crystal	space group	system	theory	number of unpaired electrons per defect of charge 0	number of unpaired electrons per defect of charge -1
RuMo2Se4	P-1, No. 2	Sb(Se), site 2i at 0.12 0.28 0.88	r2SCAN with HSE06 band edges	1	0.00